DFT results

With r²SCAN, we obtain for ThLaSi$_{2}$ in No. 63 a conventional cell volume (Z = 4) of 401.1 Å³ and a volume per atom of 25.07 Å³.

Calculations on ScNi6Ge6 in P6/mmm with r²SCAN yield a conventional cell volume (52 atoms) of 688.0 Å³.

With PBEsol, we obtain for RuLa$_{2}$Ba in No. 160 a conventional cell volume (hexagonal axes, Z = 3) of 435.5 Å³.

With rVV10, we obtain for tetragonal FeTe in P4/nmm a conventional cell volume (4 atoms) of 89.33 Å³ and a volume per atom of 22.33 Å³.

With r²SCAN, we obtain for Ba2Au in Fm-3m a conventional cell volume of 498.8 Å³, a number of atoms in the cell of 12 and a volume per atom of 41.57 Å³.

Calculations on Cu$_{27}$Se$_{20}$ in No. 160 with r2SCAN+rVV10 yield a conventional cell volume (hexagonal axes, 141 atoms) of 2562 Å³ and a volume per atom of 18.17 Å³.

Calculations on A-type Y2O3 in P-3m1 with PBE yield a conventional cell volume of 68.83 Å³, a number of atoms in the cell of 5 and a volume per atom of 13.77 Å³.

With PBEsol, we obtain for NbLuSe$_{4}$ in No. 15 a conventional cell volume (24 atoms) of 556.6 Å³.

Calculations on Cs2LiMn3Cl12 in C2/m with r2SCAN+U+rVV10 yield a conventional cell volume (36 atoms) of 979.6 Å³.

Calculations on rock-salt InN in Fm-3m with LDA yield a conventional cell volume (Z = 4) of 99.43 Å³.

With r²SCAN, we obtain for AuAgLa$_{2}$ in No. 6 a conventional cell volume (4 atoms) of 112.7 Å³.

With WC, we obtain for Ba2MgB2O6 in R-3m a conventional cell volume (hexagonal axes, Z = 3) of 406.2 Å³ and a volume per atom of 12.31 Å³.